formula; space group; method; result
monoclinic ReCsN2F2; #15; PET-OMat-S+D3(BJ) (machine-learned potential); unit-cell volume (24 atoms) 463.6 Å³
VCo; Pm-3m; GGA-PBEsol; "unit cell volume 23.34 Å³; number of formula units Z 1"